First-principles data

DFT-r2SCAN gives Sc3Al2Ge4 (space group No. 12) an energy above the ground-state hull of 12 meV/atom, an energy of cohesion of 4.48 eV per atom, an electronic DOS g(EF) of 0.32 per eV per atom, a Sommerfeld constant without mass enhancement of 6.84 mJ/(mol K²) and a mass density of 4.69 g/cc.